First-principles data

crystal & symmetry & functional & result \\
\hline
orthorhombic O5Sc2Sr2 & Cmce, no. 64 & HSE06 & unit cell volume 455.4 Å³; number of formula units Z 4 \\
rhombohedral AsLa4S3 & R-3m, no. 166 & PET-OMat-S (machine-learned potential) & conventional cell volume (hexagonal axes) 634.8 Å³; number of atoms in the cell 24 \\
Nb8Fe7CoSb8 & F-43m & r²SCAN & volume of the unit cell 1665 Å³; number of formula units Z 4 \\
Rb2PdBr4 & I4/mmm & rev-vdW-DF2 & unit cell volume 509.3 Å³; number of formula units Z 2; volume per atom 36.38 Å³ \\
BaMgAl2 & C2/m & PBEsol & cell volume V (8 atoms) 229.8 Å³ \\
hexagonal FrSbSn & P63mc, no. 186 & r2SCAN+rVV10 & volume of the conventional unit cell (6 atoms) 251.0 Å³ \\
cubic CdLi3 & Pm-3m, no. 221 & r²SCAN & unit cell volume 74.12 Å³; number of formula units Z 1 \\
hexagonal InS & P63/mmc, no. 194 & LDA & cell volume V 200.4 Å³; number of atoms in the cell 8 \\
tetragonal Si2W & I4/mmm, no. 139 & r²SCAN & unit-cell volume (6 atoms) 80.57 Å³ \\
BaTi4O9 & Pmmn & revPBE & volume of the conventional unit cell (28 atoms) 365.1 Å³ \\
gamma-GeMg2O4 & - & r²SCAN & volume of the unit cell 561.1 Å³; number of formula units Z 8 \\
tetragonal CdSe & P42/mnm, no. 136 & HSE06 & unit cell volume (Z = 4) 244.0 Å³ \\
hexagonal GeHf2N & P63/mmc, no. 194 & PBEsol & cell volume (Z = 2) 119.1 Å³; volume per atom 14.89 Å³ \\
monoclinic I4NaSb & P2/c, no. 13 & r2SCAN+rVV10 & volume of the unit cell 468.8 Å³; number of formula units Z 2 \\
alpha-Sn & - & optB86b-vdW & conventional cell volume 286.9 Å³; number of atoms in the cell 8; volume per atom 35.86 Å³ \\
Ga10Si2O19 & Cmc21 & HSE06 & unit cell volume (124 atoms) 1474 Å³ \\